Computed values

Compound	Space group	System	Method	Remark	Result
potassium magnesium ruthenium chloride KMgRuCl$_{6}$	P312	-	r2SCAN+rVV10	-	splitting between the top valence band and the next same-spin band 0.01 eV
La$_{2}$CuGaAl$_{6}$ intermetallic	P4mm	-	DFT-r2SCAN	-	volume 20.1 Å^3/atom
Sc2MnSi2	C2/m	-	DFT-r2SCAN	-	shear modulus μ 76.8 GPa; modulus of elasticity in tension 184 GPa; Poisson ratio (ν) 0.20; density 3.89 g/cm3; bulk modulus 101 GPa; universal anisotropy 0.12
ordered Mg$_{0.5}$Hg$_{0.5}$Se	Cm	-	DFT (LDA)	-	volume 26.2 Å^3/atom
potassium thallium indium bromide KTl$_{3}$In$_{2}$Br$_{6}$	C2/m	-	r2SCAN+rVV10 shifted to the HSE06 gap	-	refractive index in the long-wavelength limit 2.19; electronic dielectric constant 4.77; refractive index at 589 nm 2.35; double refraction at long wavelengths 0.005; 589 nm birefringence 0.010; direct-transition absorption onset at α = 1 × 10⁴ cm⁻¹ 2.63 eV
gadolinium tin nitride GdSnN	P4/nmm	-	DFT-PBEsol	-	formation energy -0.84 eV/atom
cesium sodium gadolinium phosphide Cs$_{2}$NaGdP$_{2}$	Ibam	-	r2SCAN+rVV10	-	energy above the convex hull 0.0 meV atom⁻¹; cohesive energy per atom 3.22 eV/atom; density 4.21 g/cm3
HfO$_{2}$(110) (Pca2$_{1}$)/KHoS$_{2}$(10-14) (R-3m) interface	-	-	r2SCAN+rVV10	-	work of separation (WoS) 1.17 J m-2; smallest cross-interface atomic separation 2.10 Å; interfacial dipole energy -0.46 eV
Zr$_{2}$Mo$_{3}$Mn intermetallic	R-3m	-	r2SCAN with spin–orbit coupling	-	MAE per unit volume 1.42 MJ/m³; magnetocrystalline anisotropy energy 0.95 meV per magnetic atom
YIn(BO3)2	R-3	at 300 K	DFT-r2SCAN	-	lattice thermal conductivity along the a axis 11 W/m-K; lattice thermal conductivity along the b axis 11 W/m-K; κ$_{L}$ along c 9.4 W/m-K
Y$_{2}$CoCu intermetallic	Amm2	-	DFT-r2SCAN	-	volume 21.0 Å^3/atom
cobalt germanide Co$_{3}$Ge	Pm-3m	-	DFT-HSE06	-	magnetic moment 1.29 Bohr magnetons per atom
Cs2Ni3S4	P63/mmc	electrons	r2SCAN with spin–orbit coupling	The undoped crystal's own electrons and holes change the coefficient by 10 μV/K or more up to 10¹⁸ per cm³ at 900 K, and the second set's often at heavier doping and lower temperature too. Those values hang on the gap, and on giving electrons and holes the same relaxation time. r2SCAN usually makes a gap too narrow	thermopower at 900 K for a doping level of 1e+18 cm⁻³ -585 μV K⁻¹; thermopower at 900 K for a doping level of 1e+19 cm⁻³ -574 μV K⁻¹; thermopower at 900 K for a doping level of 1e+20 cm⁻³ -383 μV K⁻¹; thermopower at 900 K for a doping level of 1e+21 cm⁻³ -184 μV K⁻¹
LaPdCuZn intermetallic	R3m	-	SevenNet-l3i5 (machine-learned potential)	-	formation energy -0.54 eV/atom
ilmenite-type ZnSnO$_{3}$	R-3	-	DFT-r2SCAN	-	compression modulus 170 GPa
Hf3Zr3Ti2N8	Cm	neutral Ti vacancy (site 2 of 2), 48-atom cell	HSEsol	-	near-Fermi-level density of states (DOS, window half-width ≈ 0.4 eV) 0.253 states/eV per atom